crystal	theory	calculated band gap Eg [eV]	experimental value
wurtzite lithium chloride	DD-r2SCANH	9.6	LiCl (NaCl structure, Fm-3m): band gap 9.5 eV (approximate value)